{"formula": "Mg₂PbO₄", "sg": "Pnma", "xc": "DFT-r2SCAN", "net moment [μB/formula unit]": 0.00}
{"formula": "Mo₆Fe₆LaSr₁₁O₃₆", "sg": "P1", "xc": "r2SCAN+U", "net moment [μB/formula unit]": 9.0}
{"formula": "RbGeF₃", "sg": "R3c", "xc": "DFT-PBEsol", "net moment [μB/formula unit]": 0.00}
{"formula": "Te₂Cl", "sg": "Cmcm", "xc": "r2SCAN+D4", "net moment [μB/formula unit]": 0.00}
{"formula": "MnV₁₅", "sg": "Cmmm", "xc": "DFT-r2SCAN", "net moment [μB/formula unit]": 1.35}
{"formula": "Pt₂NiFe", "sg": "I4/mmm", "xc": "DFT-r2SCAN", "net moment [μB/formula unit]": 4.95}
{"formula": "Ti₂CrSiC₄", "sg": "P3m1", "xc": "DFT-HSE06", "remark": "another spin order may be lower", "net moment [μB/formula unit]": 2.0}
{"formula": "LuGaB₂O₆", "sg": "R3̄", "xc": "DFT-r2SCAN", "net moment [μB/formula unit]": 0.00}
{"formula": "Hf₂Ca₃O₇", "sg": "Cmc2₁", "xc": "DFT-HSE06", "net moment [μB/formula unit]": 0.00}
{"formula": "MnF₃·3H₂O", "sg": "P2₁/c", "xc": "r2SCAN+U+rVV10", "net moment [μB/formula unit]": 4.00}
{"formula": "Si₉O₁₇", "sg": "P3₁", "xc": "DFT-r2SCAN", "net moment [μB/formula unit]": 0.00}
{"formula": "Cs2CuHgF6", "sg": "I4/mmm", "xc": "DFT-r2SCAN", "remark": "the magnetic order is undecided", "net moment [μB/formula unit]": 1.0}
{"formula": "Zn3VO5", "sg": "Pca21", "xc": "r2SCAN+U", "remark": "the magnetic order is undecided", "net moment [μB/formula unit]": 1.00}
{"formula": "MoSb", "sg": "Pnma", "xc": "r2SCAN+rVV10", "net moment [μB/formula unit]": 0.00}
{"formula": "β-MnO₂", "sg": "P4₂/mnm", "xc": "DFT-HSE06", "net moment [μB/formula unit]": 0.00}
{"formula": "PuPtSrO₆", "sg": "P3̄1c", "xc": "DFT-r2SCAN", "net moment [μB/formula unit]": 2.00}
{"formula": "FeCo3Ni3", "sg": "R3m", "xc": "DFT-PBEsol", "net moment [μB/formula unit]": 9.13}
{"formula": "Sn₃Nd₂Sb₅", "sg": "I4/mmm", "xc": "r2SCAN+rVV10", "remark": "4f moments left out", "net moment [μB/formula unit]": 0.00}
{"formula": "Co₇Cu", "sg": "P4/mmm", "xc": "DFT (LDA)", "remark": "another spin order may be lower", "net moment [μB/formula unit]": 11.06}
{"formula": "ScAg3GaBi3", "sg": "P3m1", "xc": "r2SCAN+rVV10", "net moment [μB/formula unit]": 0.00}
{"formula": "Bi₂YLi₃", "sg": "P3̄m1", "xc": "DFT-r2SCAN", "net moment [μB/formula unit]": 0.00}
{"formula": "Pd₆LiAs", "sg": "P4/mmm", "xc": "DFT-r2SCAN", "net moment [μB/formula unit]": 0.00}
{"formula": "RuHfK₂O₆", "sg": "Fm3̄m", "xc": "DFT-r2SCAN", "remark": "another spin order may be lower", "net moment [μB/formula unit]": 1.99}
{"formula": "K2NiF4-type SnBa₂O₄", "xc": "r2SCAN+rVV10", "net moment [μB/formula unit]": 0.00}
{"formula": "KSCN", "sg": "Ima2", "xc": "DFT-r2SCAN", "net moment [μB/formula unit]": 0.00}
{"formula": "Au₂Ca₂O₃", "sg": "Pmm2", "xc": "DFT-r2SCAN", "remark": "the magnetic order is undecided", "net moment [μB/formula unit]": 0.03}
{"formula": "Y2HgO4", "sg": "Fd-3m", "xc": "r2SCANh", "net moment [μB/formula unit]": 0.00}
{"formula": "FeCo₃", "sg": "Pm3̄m", "xc": "DFT-PBE", "net moment [μB/formula unit]": 7.49}
{"formula": "YIrPb", "sg": "P-62m", "xc": "DFT-r2SCAN", "net moment [μB/formula unit]": 0.00}
{"formula": "chalcopyrite InCuS₂", "xc": "DFT-HSE06", "net moment [μB/formula unit]": 0.00}
{"formula": "FeHfSr₂O₆", "sg": "Fm3̄m", "xc": "WC", "remark": "other calculations of this phase find no net moment", "net moment [μB/formula unit]": 2.0}
{"formula": "NiTi₂", "sg": "I4/mmm", "xc": "DFT-r2SCAN", "net moment [μB/formula unit]": 0.00}